Computed values

When orthorhombic seleninyl fluoride in Pca2_1 is calculated with r2SCAN+rVV10, the D_calc is 3.59 g/cm³, the formation energy with respect to competing phases is -40 meV/atom and the cohesive energy of the solid is 3.30 eV/atom.